Calculated properties

DFT (r2SCAN) predicts that the Hf-Nb-Bi compound Hf6NbBi2 (#189) has an energy of formation of -0.09 eV/atom. r2SCAN+rVV10 predicts that the hafnium molybdenum platinum sulfide HfMoPtS6 (#156) has an energy of formation of -1.00 eV/atom. DFT (r2SCAN) predicts that the Sc-Pd-Ag compound Sc5PdAg4 (#123) has an energy of formation of -0.39 eV/atom. r2SCAN+D4 predicts that the bismuth selenide Bi2Se (#164) has an energy of formation of -0.24 eV/atom. DFT (r2SCAN) predicts that AuTi4AsN2 (#187) has an energy of formation of -1.33 eV/atom. r2SCAN+rVV10 gives Sr2SiSe4 (#40) an energy of formation of -1.61 eV/atom. r2SCAN+D4 gives perovskite YTiO3 (Pnma) an energy of formation of -3.59 eV/atom. DFT (r2SCAN) gives Ca2NF (calcium nitride fluoride) (#141) an energy of formation of -2.27 eV/atom. r2SCAN+rVV10 predicts that rock-salt ScS (Fm-3m) has an energy of formation of -2.15 eV/atom. In the lab, it shows a formation enthalpy of -413 kJ/mol (NaCl type, 298 K). DFT (r2SCAN) gives the Sc-Mg-Al compound Sc6MgAl (#123) an energy of formation of -0.11 eV/atom. r2SCAN+rVV10 predicts that HfSe2Br2 (#12) (remark: doubtful: it includes the strain energy of another functional's geometry) has an energy of formation of -1.36 eV/atom. r2SCAN+rVV10 gives the sodium tin nitride NaSnN (#186) an energy of formation of -0.23 eV/atom. DFT (r2SCAN) gives the tantalum nickel phosphide Ta4NiP (#66) an energy of formation of -0.63 eV/atom. TM gives the Cs-Mg-Cd-Sn compound Cs4MgCdSn2 (#12) (C2/m chemical order, 33% hetero-pairs) (remark: doubtful: it includes the strain energy of another functional's geometry) an energy of formation of -0.19 eV/atom. BEEF-vdW gives the barium lanthanum fluoride BaLaF5 (#15) an energy of formation of -4.21 eV/atom. RPA@r2SCAN predicts that CaPtWO6 (P312) has an energy of formation of -1.92 eV/atom.